First-principles data

rhombohedral lanthanum iridium hydride LaIrH6 [R-3m, no. 166], biaxially strained by +1.2% in the (11-20) plane by r2SCAN meta-GGA → lattice strain perpendicular to the (11-20) planes -0.613 %
Sr2GeF8 [C2/m], electrons by HSE06 with spin–orbit coupling → maximum power factor divided by relaxation time at 300 K 3.4 ×10¹⁰ W/(m K² s), maximum power factor divided by relaxation time at 600 K 9.4 ×10¹⁰ W/(m K² s), maximum power factor divided by relaxation time at 900 K 17 ×10¹⁰ W/(m K² s)
cubic ordered Mg0.75Zn0.25O [P-43m, no. 215], Al on the Zn site (AlZn), growth conditions most conducive to defect formation by r2SCAN with HSE06 band edges (remark: further charges may be stable) → charge-state +1 formation energy (EF at the VB maximum) -3.00 eV, charge-state 0 formation energy (EF at the VB maximum) 1.33 eV
monoclinic rubidium titanium bromide RbTi2Br6 [C2/m, no. 12] by r2SCAN with spin–orbit coupling → spin contribution to the magnetization 0.12 T
orthorhombic tantalum iron silicide TaFeSi [Cmcm, no. 63] by r2SCAN meta-GGA → net magnetization 0.00 Bohr magnetons per atom
Sr2PdCuP2 [P-6m2] by DFT (PBEsol) → lowest zone-center optical phonon frequency (negative if imaginary) 85.57 cm-1
monoclinic Be12SiB6 [Cm, no. 8] by r2SCAN meta-GGA → mass per unit volume 2.23 g/cc, energy above the lowest-energy combination of other phases 31 meV/atom, cohesive energy Ec 4.62 eV/atom, total density of states (TDOS) at EF 0.13 per eV per atom
tetragonal MgNi5Ga4 intermetallic [P4/mmm, no. 123] by r2SCAN meta-GGA → Ni 3d PDOS per atom integrated over occupied states 9.0, EF-referenced center of mass of the occupied Ni 3d partial DOS -2.09 eV, Ga 4s PDOS per atom integrated over occupied states 1.1, EF-referenced center of mass of the occupied Ga 4s partial DOS -7.77 eV, Ga 4p PDOS per atom integrated over occupied states 2.5, EF-referenced center of mass of the occupied Ga 4p partial DOS -4.66 eV